When Mg8AgAu2 [C2/m] is calculated with r2SCAN meta-GGA, the spectral reflectance R(λ) at 450 nm is 83 %, the spectral reflectance R(λ) at 550 nm is 84 %, the spectral reflectance R(λ) at 633 nm is 84 % and the spectral reflectance R(λ) at 650 nm is 84 %.
We ran r2SCAN meta-GGA on SrMg6In6 [Immm] and found that its spectral reflectance R(λ) at 450 nm is 77 %, its spectral reflectance R(λ) at 550 nm is 76 %, its spectral reflectance R(λ) at 633 nm is 75 % and its spectral reflectance R(λ) at 650 nm is 74 %.
When Ti3Ga2Al3 [Pmmm] is calculated with r2SCAN meta-GGA, the spectral reflectance R(λ) at 450 nm is 48 %, the spectral reflectance R(λ) at 550 nm is 51 %, the spectral reflectance R(λ) at 633 nm is 53 % and the spectral reflectance R(λ) at 650 nm is 53 %.
We ran r2SCAN meta-GGA on Sc2PtSi2 [Immm] and found that its spectral reflectance R(λ) at 450 nm is 42 %, its spectral reflectance R(λ) at 550 nm is 45 %, its spectral reflectance R(λ) at 633 nm is 48 % and its spectral reflectance R(λ) at 650 nm is 49 %.
We ran r2SCAN meta-GGA on HfTiSb [P4/nmm] and found that its spectral reflectance R(λ) at 450 nm is 45 %, its spectral reflectance R(λ) at 550 nm is 51 %, its spectral reflectance R(λ) at 633 nm is 53 % and its spectral reflectance R(λ) at 650 nm is 53 %.
When Hf2Ni9As [P4/mmm] is calculated with r2SCAN meta-GGA, the spectral reflectance R(λ) at 450 nm is 53 %, the spectral reflectance R(λ) at 550 nm is 58 %, the spectral reflectance R(λ) at 633 nm is 61 % and the spectral reflectance R(λ) at 650 nm is 62 %.
When Rh2CuSn2 [Pmma] is calculated with r2SCAN meta-GGA, the spectral reflectance R(λ) at 450 nm is 41 %, the spectral reflectance R(λ) at 550 nm is 44 %, the spectral reflectance R(λ) at 633 nm is 47 % and the spectral reflectance R(λ) at 650 nm is 49 %.
When ZrCoGe3 [Cmmm] is calculated with r2SCAN meta-GGA, the spectral reflectance R(λ) at 450 nm is 50 %, the spectral reflectance R(λ) at 550 nm is 50 %, the spectral reflectance R(λ) at 633 nm is 53 % and the spectral reflectance R(λ) at 650 nm is 53 %.
We ran r2SCAN meta-GGA on Ca9In4H [I4/m] and found that its spectral reflectance R(λ) at 450 nm is 49 %, its spectral reflectance R(λ) at 550 nm is 54 %, its spectral reflectance R(λ) at 633 nm is 59 % and its spectral reflectance R(λ) at 650 nm is 59 %.
We ran r2SCAN meta-GGA on Ca2ZrNbN4 [P2/m] and found that its spectral reflectance R(λ) at 450 nm is 32 %, its spectral reflectance R(λ) at 550 nm is 23 %, its spectral reflectance R(λ) at 633 nm is 15 % and its spectral reflectance R(λ) at 650 nm is 14 %.
When SrSc4In5 [P4/mmm] is calculated with r2SCAN meta-GGA, the spectral reflectance R(λ) at 450 nm is 53 %, the spectral reflectance R(λ) at 550 nm is 55 %, the spectral reflectance R(λ) at 633 nm is 56 % and the spectral reflectance R(λ) at 650 nm is 57 %.
We ran r2SCAN meta-GGA on La2IrGe3 [P6/mmm] and found that its spectral reflectance R(λ) at 450 nm is 43 %, its spectral reflectance R(λ) at 550 nm is 48 %, its spectral reflectance R(λ) at 633 nm is 49 % and its spectral reflectance R(λ) at 650 nm is 49 %.
When Mg2Ag5Au [Pbam] is calculated with r2SCAN meta-GGA, the spectral reflectance R(λ) at 450 nm is 71 %, the spectral reflectance R(λ) at 550 nm is 74 %, the spectral reflectance R(λ) at 633 nm is 90 % and the spectral reflectance R(λ) at 650 nm is 92 %.
We ran r2SCAN meta-GGA on Co6GeSi [P4/mmm] and found that its spectral reflectance R(λ) at 450 nm is 44 %, its spectral reflectance R(λ) at 550 nm is 64 %, its spectral reflectance R(λ) at 633 nm is 56 % and its spectral reflectance R(λ) at 650 nm is 55 %.
When Ca4Mg3Ag [P4/mmm] is calculated with r2SCAN meta-GGA, the spectral reflectance R(λ) at 450 nm is 58 %, the spectral reflectance R(λ) at 550 nm is 53 %, the spectral reflectance R(λ) at 633 nm is 61 % and the spectral reflectance R(λ) at 650 nm is 63 %.
We ran r2SCAN meta-GGA on HfNbMoIr [F-43m] and found that its spectral reflectance R(λ) at 450 nm is 64 %, its spectral reflectance R(λ) at 550 nm is 57 %, its spectral reflectance R(λ) at 633 nm is 56 % and its spectral reflectance R(λ) at 650 nm is 57 %.